When P2Se (I4_1/amd) is calculated with DFT-PBEsol, the volume of the unit cell (Z = 4) is 206.5 Å³ and the volume per atom is 17.20 Å³.
We ran HSEsol on CsInI4 (P21/c) and found that its volume of the conventional unit cell (24 atoms) is 1120 Å³ and its volume per atom is 46.65 Å³.
When ZnCd4S5 (R3m) is calculated with r²SCAN+rVV10, the unit cell volume (hexagonal axes) is 715.5 Å³, the number of formula units Z is 3 and the volume per atom is 23.85 Å³.
We ran DFT-r2SCAN on Sn4CdSe5 (I4/mmm) and found that its cell volume V (20 atoms) is 534.7 Å³.
We ran RPBE on Ni3CoSi8 (Cmmm) and found that its cell volume is 324.3 Å³ and its number of atoms in the cell is 24.
When orthorhombic Co2Si is calculated with DFT-r2SCAN, the volume of the unit cell (Z = 4) is 125.3 Å³ and the volume per atom is 10.44 Å³.
We ran rigid-ion Morse (force field) on anticotunnite Li2O and found that its cell volume V (12 atoms) is 93.21 Å³.
When CoFeMn2 (F-43m) is calculated with DFT-r2SCAN, the volume of the conventional unit cell is 201.9 Å³ and the number of formula units Z is 4.
We ran MACE-MPA-0 (machine-learned potential) on Na2O (P63/mmc) and found that its unit cell volume is 83.34 Å³ and its number of formula units Z is 2.
When AlSr2AsO6 (Fm-3m) is calculated with DFT-r2SCAN, the conventional cell volume is 429.6 Å³, the number of atoms in the cell is 40 and the volume per atom is 10.74 Å³.
We ran DFT-r2SCAN on Ru2SrSi2 (I4/mmm) and found that its volume of the conventional unit cell is 183.4 Å³ and its number of formula units Z is 2.
When H2CdO2 (P-3m1) is calculated with SevenNet-0+D3(BJ) (machine-learned potential), the volume of the unit cell (Z = 1) is 50.60 Å³.